## amorphous bismuth lead aluminum oxide (Pb/(Bi+Pb+Al) = 0.28, Al/(Bi+Pb+Al) = 0.19)
r²SCAN+rVV10 results
remark: a learned potential made the glass
average Born effective charge of Al: 2.79 e
average Born effective charge of Bi: 3.76 e
average Born effective charge of O: -2.44 e
average Born effective charge of Pb: 2.82 e

## CSe2 [P-3m1]
SevenNet-0 (machine-learned potential) results
remark: doubtful: it includes the strain energy of another functional's geometry
formation energy from the elements: 1.22 eV per atom